DFT results

Formula & Space group & Case & Functional & Remark & Result \\
\hline
Al2CuSbO6 & P-1 & - & r²SCAN+rVV10 & - & density 5.53 g/cm³; energy above competing phases 92 meV/atom; cohesive energy 5.42 eV/atom \\
magnesium copper nitride (MgCuN) & P4_2/mmc & - & PBEsol & without LO-TO splitting & top optical phonon 916 cm-1 \\
sodium barium arsenide (NaBaAs) & P-6m2 & - & PET-OMAD-S (machine-learned potential) & - & lowest optical phonon at the zone centre (negative if imaginary) 21.65 cm⁻¹ \\
barium calcium manganese selenide (BaCa2MnSe4) & Cmcm & - & HSE06 & - & electronic permittivity 5.22; refractive index 2.28; birefringence 0.025; reflectance below the gap 0.153; electronic polarisability 30.6 Å³ per formula unit \\
Ti3Ni20B6 & Fm-3m & - & r2SCAN & - & permittivity at 633 nm (ε1) -3.6; permittivity at 633 nm (ε2) 32 \\
Mg4SSe2Te & Aem2 & - & GW (G0W0 from HSE06) & - & calculated band gap 3.35 eV \\
gadolinium silver oxide (Gd3AgO6) & P-1 & 155Gd Mössbauer parameters & r2SCAN & - & mean isomer shift against a source in SmPd3 0.52 mm/s \\
ordered TiGa0.5Al2.5 & Pbam & - & r2SCAN & - & bulk modulus 116 GPa \\
Zn2Cd2TeSe3 & C2 & - & r²SCANh & - & calculated least direct gap 1.82 eV; calculated band gap with spin-orbit coupling 1.67 eV; density 5.55 g/cm³; energy above competing phases 28 meV/atom \\
Cu6Y2Sr2Ba2O13 & Fmm2 & at T = 300 K & r2SCAN & - & frequency below which heat is carried in 100 nm grains (50%) 80 cm-1; frequency below which heat is carried in 100 nm grains (90%) 397 cm-1 \\
thallium barium yttrium bromide (TlBaYBr6) & P-31c & - & r²SCAN+rVV10 & - & mean Bader charge (Tl) 0.73 e; mean Bader charge (Ba) 1.58 e; mean Bader charge (Y) 2.09 e; mean Bader charge (Br) -0.73 e \\
HfTe & I41md & - & r2SCAN & - & colour CIELAB (L*) 72; colour CIELAB (a*) 3; colour CIELAB (b*) 1; colour CIELAB (C*) 3 \\